Simulation summary

compound & symmetry & method & result \\
\hline
NbMoSi4 & Cmme & GGA-PBEsol & unit cell volume 333.7 Å³; number of formula units Z 4 \\
Cu$_3$KS$_2$ & P-3m1, no. 164 & r²SCAN+rVV10 & unit cell volume (6 atoms) 134.0 Å³ \\
BeCl$_4$Cr & P4$_2$/mcm, no. 132 & r²SCAN+U & unit cell volume 340.2 Å³; number of atoms in the cell 12 \\
AlCu$_2$Ni & I4/mmm, no. 139 & HSE06 hybrid DFT & unit cell volume (Z = 2) 95.24 Å³ \\
Li5Cu(PO4)2 & Pm & HSE06 hybrid DFT & unit cell volume 159.0 Å³; number of atoms in the cell 16; volume per atom 9.940 Å³ \\
Al$_4$CoCu & R-3m, no. 166 & GGA-PBE & unit cell volume (hexagonal axes, 18 atoms) 282.2 Å³ \\
Al$_2$HfNd & P-3m1, no. 164 & r2SCAN meta-GGA & unit cell volume 1744 Å³; number of atoms in the cell 80; volume per atom 21.80 Å³ \\
Cs$_2$PtTe$_2$ & Immm, no. 71 & GGA-PBEsol & unit cell volume (Z = 2) 369.6 Å³ \\